Formula & Space group & System & Functional & Result \\
\hline
rock-salt strontium sulfide & - & T = 600 K & r2SCAN+rVV10 & frequency ω at which the normalized cumulative κ$_{L}$ of 100 nm grains reaches 50% 90 1/cm; frequency ω at which the normalized cumulative κ$_{L}$ of 100 nm grains reaches 90% 150 1/cm \\
Pr$_{2}$(CN$_{2}$)NBr & Cmmm & - & r²SCAN & CBM effective mass 0.71 m_0 \\
MoTeO$_{6}$ & R-3 & - & r2SCAN+U & magnetic moment 0.00 μ_B/atom \\
Hf3Ti2In & Cmmm & - & r²SCAN & Ti-projected spin moment magnitude from a calculation with spin-orbit coupling 1.26 μB \\
RbHgSiTe$_{3}$ & C2/m & - & r2SCAN+rVV10 & number of electrons in occupied 4p states per Rb atom 6.0; rubidium 4p band centre (filled states only, valence band top at zero) -11.33 eV; number of electrons in occupied 5d states per Hg atom 9.9; mercury 5d band centre (filled states only, valence band top at zero) -7.11 eV; number of electrons in occupied 3p states per Si atom 2.6; number of electrons in occupied 5s states per Te atom 1.8 \\
SbAsSe3 & Pnma & - & an optimally tuned hybrid (PBE-based) & tuned SR EXX fraction 18.9 %; Wannier spread Ω of the orbital used for tuning 4.26 Å² \\
SrSnSi$_{3}$O$_{9}$ & P-6c2 & - & r²SCAN & largest electro-optic tensor element r$_{ij}$ 0.85 pm/V; largest product of the cubed refractive index and the Pockels coefficient 3.83 pm/V; largest n³r divided by the dielectric constant along the field 0.53 pm/V \\
Sc$_{2}$ZrNi$_{4}$Ge$_{4}$ & Immm & - & r²SCAN & ħω_p (intraband, unscreened) 2.77 eV; smallest eigenvalue of the unscreened plasma frequency tensor 2.26 eV; lowest plasmon energy 17.18 eV; fraction of incident sunlight absorbed by an opaque specimen 48 %; luminous transmittance T$_{lum}$ for a 10 nm thin film 24 %; spectral width of the hyperbolic regime 0.00 eV \\
ZnNi3S4 & P-43m & - & PBEsol & ΔE$_{f}$ -0.29 eV atom⁻¹ \\
La2Ru & C2/m & - & r2SCAN+rVV10 & La 5d contribution to N(E$_{F}$) in states per eV per La atom 0.62; La 4f contribution to N(E$_{F}$) in states per eV per La atom 0.055; Ru 4d contribution to N(E$_{F}$) in states per eV per Ru atom 0.26 \\
Sn3O4 & P21/c & C on O's site, site 4e at 0.23 0.68 0.5, in the growth that favours it most & r2SCAN+rVV10 with HSE06 band edges & formation energy (charge +4, Fermi level at VBM) 3.18 eV; formation energy (charge +3, Fermi level at VBM) 3.57 eV; formation energy (charge +2, Fermi level at VBM) 3.75 eV; formation energy (charge +1, Fermi level at VBM) 4.05 eV; formation energy (charge -1, Fermi level at VBM) 5.33 eV; formation energy (charge -2, Fermi level at VBM) 7.45 eV \\
Pd$_{2}$Si$_{3}$ & P6$_{3}$/mmc & - & r²SCAN & modulus of rigidity (G) 39 GPa \\